* Ga4Al3As6Bi (space group #119): GFN1-xTB (tight binding) unit cell volume (Z = 2) 699.4 Å³, volume per atom 24.98 Å³
* Hf3TiTa4Si4 (space group #38): PBEsol unit cell volume (24 atoms) 412.7 Å³, volume per atom 17.20 Å³